B2 HgLu was studied in r2SCAN, where its reflectance (450 nm) equals 55 %, its reflectance (550 nm) equals 51 %, its reflectance (633 nm) equals 51 % and its reflectance (650 nm) equals 51 %.
Within r2SCAN, Au2Ag3Pd3 (#47) is found to have a reflectance (450 nm) of 50 %, a reflectance (550 nm) of 56 %, a reflectance (633 nm) of 60 % and a reflectance (650 nm) of 60 %.
Within r2SCAN, Ga3Pd5La2 (#72) is found to have a reflectance (450 nm) of 51 %, a reflectance (550 nm) of 51 %, a reflectance (633 nm) of 56 % and a reflectance (650 nm) of 57 %.
Au6Pd5Ti (#65) was studied in r2SCAN, where its reflectance (450 nm) equals 60 %, its reflectance (550 nm) equals 64 %, its reflectance (633 nm) equals 64 % and its reflectance (650 nm) equals 65 %.
Within r2SCAN, Sc4FeGa12 (Im-3m) is found to have a reflectance (450 nm) of 59 %, a reflectance (550 nm) of 56 %, a reflectance (633 nm) of 59 % and a reflectance (650 nm) of 60 %.
Nb4WIr5 (P4/mmm) was studied in r2SCAN, where its reflectance (450 nm) equals 59 %, its reflectance (550 nm) equals 57 %, its reflectance (633 nm) equals 52 % and its reflectance (650 nm) equals 52 %.
AgRhSrAs (#129) was studied in r2SCAN, where its reflectance (450 nm) equals 40 %, its reflectance (550 nm) equals 47 %, its reflectance (633 nm) equals 49 % and its reflectance (650 nm) equals 51 %.
Within r²SCAN+rVV10, Hf4SiTe5 (#12) is found to have a reflectance (450 nm) of 35 %, a reflectance (550 nm) of 43 %, a reflectance (633 nm) of 45 % and a reflectance (650 nm) of 45 %.
CuRh3Y2Ge4 (#115) was studied in r2SCAN, where its reflectance (450 nm) equals 39 %, its reflectance (550 nm) equals 45 %, its reflectance (633 nm) equals 56 % and its reflectance (650 nm) equals 58 %.
Within r²SCAN+rVV10, TaSiSe (#129) is found to have a reflectance (450 nm) of 40 %, a reflectance (550 nm) of 35 %, a reflectance (633 nm) of 39 % and a reflectance (650 nm) of 39 %.
Within r2SCAN, Sc8SnS4 (I4/m) is found to have a reflectance (450 nm) of 38 %, a reflectance (550 nm) of 44 %, a reflectance (633 nm) of 46 % and a reflectance (650 nm) of 47 %.
Within r2SCAN, MgCoNiSn (F-43m) is found to have a reflectance (450 nm) of 47 %, a reflectance (550 nm) of 43 %, a reflectance (633 nm) of 48 % and a reflectance (650 nm) of 49 %.
PdY4PSe2 (#10) was studied in r2SCAN, where its reflectance (450 nm) equals 34 %, its reflectance (550 nm) equals 28 %, its reflectance (633 nm) equals 19 % and its reflectance (650 nm) equals 20 %.
Within r2SCAN, GaHf2N (#166) is found to have a reflectance (450 nm) of 56 %, a reflectance (550 nm) of 53 %, a reflectance (633 nm) of 57 % and a reflectance (650 nm) of 57 %.
Within r2SCAN, Zr2Ni (C2/m) is found to have a reflectance (450 nm) of 55 %, a reflectance (550 nm) of 59 %, a reflectance (633 nm) of 59 % and a reflectance (650 nm) of 60 %.
Sn6Rh4Mg (#121) was studied in r2SCAN, where its reflectance (450 nm) equals 49 %, its reflectance (550 nm) equals 48 %, its reflectance (633 nm) equals 45 % and its reflectance (650 nm) equals 44 %.
Within r2SCAN, YPtCuSi2 (I-4m2) is found to have a reflectance (450 nm) of 42 %, a reflectance (550 nm) of 44 %, a reflectance (633 nm) of 48 % and a reflectance (650 nm) of 49 %.
IrMn2Cr (#123) was studied in r2SCAN, where its reflectance (450 nm) equals 50 %, its reflectance (550 nm) equals 52 %, its reflectance (633 nm) equals 51 % and its reflectance (650 nm) equals 51 %.
Within r2SCAN, FeWTa2 (#123) is found to have a reflectance (450 nm) of 56 %, a reflectance (550 nm) of 56 %, a reflectance (633 nm) of 55 % and a reflectance (650 nm) of 54 %.
Al4Ag3 (#44) was studied in r2SCAN, where its reflectance (450 nm) equals 76 %, its reflectance (550 nm) equals 76 %, its reflectance (633 nm) equals 74 % and its reflectance (650 nm) equals 74 %.
Within r2SCAN, BiSn3Au4Sr2 (#115) is found to have a reflectance (450 nm) of 49 %, a reflectance (550 nm) of 53 %, a reflectance (633 nm) of 54 % and a reflectance (650 nm) of 55 %.
Sn4Ru4Sr3 (#217) was studied in r2SCAN, where its reflectance (450 nm) equals 42 %, its reflectance (550 nm) equals 40 %, its reflectance (633 nm) equals 45 % and its reflectance (650 nm) equals 48 %.
Within r2SCAN, SnDy3C (#221) is found to have a reflectance (450 nm) of 37 %, a reflectance (550 nm) of 46 %, a reflectance (633 nm) of 49 % and a reflectance (650 nm) of 49 %.
Within r2SCAN, AuMg3Sr (#11) is found to have a reflectance (450 nm) of 70 %, a reflectance (550 nm) of 71 %, a reflectance (633 nm) of 73 % and a reflectance (650 nm) of 73 %.
Pt8LaCaB2 (#191) was studied in r2SCAN, where its reflectance (450 nm) equals 55 %, its reflectance (550 nm) equals 57 %, its reflectance (633 nm) equals 61 % and its reflectance (650 nm) equals 61 %.
Within r2SCAN, InZn3Ca2 (#69) is found to have a reflectance (450 nm) of 55 %, a reflectance (550 nm) of 64 %, a reflectance (633 nm) of 73 % and a reflectance (650 nm) of 76 %.
PdCaAsO6 (#149) was studied in r2SCAN, where its reflectance (450 nm) equals 23 %, its reflectance (550 nm) equals 17 %, its reflectance (633 nm) equals 14 % and its reflectance (650 nm) equals 13 %.
ZnLaAs2 (#129) was studied in r2SCAN, where its reflectance (450 nm) equals 43 %, its reflectance (550 nm) equals 34 %, its reflectance (633 nm) equals 30 % and its reflectance (650 nm) equals 31 %.
Within r2SCAN, Pt3O4 (Pm-3n) is found to have a reflectance (450 nm) of 32 %, a reflectance (550 nm) of 33 %, a reflectance (633 nm) of 17 % and a reflectance (650 nm) of 20 %.
Within r²SCAN+rVV10, In3K2Cl8 (#12) is found to have a reflectance (450 nm) of 12 %, a reflectance (550 nm) of 12 %, a reflectance (633 nm) of 10 % and a reflectance (650 nm) of 10 %.
Within r2SCAN, InZn2Ag3 (#59) is found to have a reflectance (450 nm) of 71 %, a reflectance (550 nm) of 77 %, a reflectance (633 nm) of 74 % and a reflectance (650 nm) of 73 %.
Within r2SCAN, In5MgCa (#123) is found to have a reflectance (450 nm) of 75 %, a reflectance (550 nm) of 77 %, a reflectance (633 nm) of 80 % and a reflectance (650 nm) of 81 %.